Calculated properties

According to DFT (r2SCAN), a dilute O(N) center in Mo2N (dimolybdenum nitride) (I41/amd, #141) (remark: with a chemical potential of -1.09 eV for the replaced atom) has an E_sol relative to the pure solute element of -1.88 eV.
At the DFT (r2SCAN) level, EuRhSi3 (I4mm, #107) shows a mean atomic volume of 17.4 Å³/atom.
According to r²SCAN+rVV10 with HSE06 band edges, As on Se's site in As2Se3 (C2/m) (site 4i at 0.27 0 0.33, in the growth that favours it most) (remark: further charges may be stable) has a defect formation energy E^f for a mid-gap Fermi level of 0.53 eV.
At the r²SCAN+rVV10 level, SnVO3F (P21, #4) shows a calculated density of 5.72 g/cm3, a signed distance to the hull of all other phases (positive above) of 46 meV per atom and a cohesion energy of 5.41 eV atom⁻¹.
According to r²SCAN with spin–orbit coupling, valence-band holes in BaIr4S8 (C2/m, #12) (remark: The undoped crystal's own electrons and holes change the coefficient by 10 μV/K or more up to 10¹⁹ per cm³ at 900 K, and the second set's often at heavier doping and lower temperature too. Those values hang on the gap, and on giving electrons and holes the same relaxation time. r2SCAN usually makes a gap too narrow. HSE06 gives these bands a gap of 1.61 eV) has a S at carrier concentration 1e+18 cm⁻³ and T = 300 K of 652 μV/K, a S at carrier concentration 1e+19 cm⁻³ and T = 300 K of 456 μV/K, a S at carrier concentration 1e+20 cm⁻³ and T = 300 K of 270 μV/K and a S at carrier concentration 1e+21 cm⁻³ and T = 300 K of 106 μV/K.
According to DFT (r2SCAN), LaAl2C2 (P-3m1, #164) has a PDOS(EF) of lanthanum 5d orbitals per eV per atom of La of 0.67, a PDOS(EF) of lanthanum 4f orbitals per eV per atom of La of 0.094, a PDOS(EF) of aluminum 3p orbitals per eV per atom of Al of 0.029 and a PDOS(EF) of carbon 2p orbitals per eV per atom of C of 0.10.
At the hybrid DFT (HSE06) level, UO2(H2PO2)2·H2O (P21/c) shows a calculated Eg^dir of 4.52 eV, a calculated band gap including spin-orbit coupling of 4.28 eV and a calculated lowest direct bandgap including spin-orbit interaction of 4.28 eV.
According to r²SCAN+rVV10, MgCdTeS (R3m, #160) has a modulus of rigidity of 16 GPa and an E of 43 GPa.
At the r²SCAN+U+rVV10 level, MnSb2F12 (P-1) shows a square root of the per-axis mean-square displacement (MSD) of Mn at 298 K of 0.119 Å, a square root of the per-axis mean-square displacement (MSD) of Sb at 298 K of 0.109 Å and a square root of the per-axis mean-square displacement (MSD) of F at 298 K of 0.144 Å.
At the r²SCAN+U level, RaSr3Mn4O12 (P-6m2, #187) shows a calculated bandgap of 2.29 eV.
According to DFT (r2SCAN), KAl3(SO4)2(OH)6 (R-3m) has a square root of the per-axis mean-square displacement (MSD) of K at 0 K of 0.056 Å, a square root of the per-axis mean-square displacement (MSD) of Al at 0 K of 0.045 Å, a square root of the per-axis mean-square displacement (MSD) of H at 0 K of 0.131 Å, a square root of the per-axis mean-square displacement (MSD) of S at 0 K of 0.040 Å and a square root of the per-axis mean-square displacement (MSD) of O at 0 K of 0.057 Å.
At the r²SCAN+rVV10 level, Cs3KBr4 (Cmmm, #65) shows a K-site Vzz of 0.33 ×10²¹ V/m², an EFG asymmetry parameter η at the K site of 0.40, a magnitude of the K quadrupole coupling constant of 0.488 MHz and a max. NQR freq. (K) of 0.251 MHz.
At the HSE03 level, Y3NiGa3Sn2 (P-62m, #189) shows a near-Fermi-level density of states (DOS, window half-width ≈ 0.2 eV) of 0.411 states/eV per atom.
At the DFT (r2SCAN) level, Ti6Al2O (Fm-3m) shows a mean Bader basin volume V_Bader of Ti of 13.4 Å3, a mean Bader basin volume V_Bader of Al of 22.3 Å3 and a mean Bader basin volume V_Bader of O of 10.2 Å3.
At the DFT (LDA) level, CsNa2InCl6 (R3, #146) shows a calculated bandgap of 3.43 eV.
At the r²SCAN shifted to the HSE06 gap level, UO3 (P212121) shows a direct-transition absorption onset at α = 1 × 10⁴ cm⁻¹ of 3.85 eV, a calculated offset of the absorption onset above the band gap of 0.07 eV, a direct-transition absorption onset at α = 10 × 10⁴ cm⁻¹ of 4.00 eV, a 589 nm absorption coefficient due to k-conserving transitions of 0.00 per μm and an ideal solar conversion efficiency of a 0.5 micron thick PV cell without phonon-assisted absorption of 0.2 %.
At the DFT-PBEsol level, Ag2ZnTiTe4 (I-4, #82) shows a lowest zone-centre optic mode frequency (negative when imaginary) of 29.53 cm^-1.
According to vdW-DF-cx, BaSbS3 (P21/c) has a calculated density of 4.48 g/cm3 and a DOS(EF) of 0.18 per eV per atom.
According to r²SCAN with spin–orbit coupling, valence-band holes in TlIn3F10 (Pmma, #51) (remark: The holes are so heavy that they may hop rather than move in bands, which the calculation assumes) has a S at carrier concentration 1e+18 cm⁻³ and T = 900 K of 818 μV/K, a S at carrier concentration 1e+19 cm⁻³ and T = 900 K of 620 μV/K, a S at carrier concentration 1e+20 cm⁻³ and T = 900 K of 421 μV/K and a S at carrier concentration 1e+21 cm⁻³ and T = 900 K of 218 μV/K.
At the r²SCAN+rVV10 level, CuMgInTe3 (Cm, #8) shows an electron mass parallel to the b-axis of 0.13 m0, a conduction-band effective mass along c of 0.13 m0 and an effective mass of electrons normal to the (100) plane of 0.16 m0.
According to DFT (r2SCAN), TaFe2Ru (P4mm, #99) has a CIELAB lightness of 81, a colour parameter a* of 0.00, a CIE 1976 b* coordinate of 2 and a C* value in CIELAB color space of 2.
At the DFT (r2SCAN) level, FeRhPtZn (F-43m) (remark: elastically unstable) shows a calculated density of 12.7 g/cm3.
Experimentally, KBH4 (cubic, Fm-3m) has a refractive index of 1.494 (at 589 nm, 298 K). At the hybrid DFT (HSE06) level, β-potassium tetrahydroborate shows an ε∞ of 2.25, an optical refractive index of 1.50, a refractive index anisotropy (Δn) of 0.006, an optical reflectivity at photon energies below Eg of 0.040 and an optical polarizability of 5.04 Å³ per formula unit.
According to DFT (r2SCAN), YAgHgCd (F-43m) has an Y 4d electron count per atom (filled states) of 2.8, a centroid of the occupied Y 4d PDOS (EF = 0) of -2.06 eV, an Ag 4d electron count per atom (filled states) of 9.8, a centroid of the occupied Ag 4d PDOS (EF = 0) of -5.03 eV, a Hg 5d electron count per atom (filled states) of 9.9 and a centroid of the occupied Hg 5d PDOS (EF = 0) of -7.77 eV.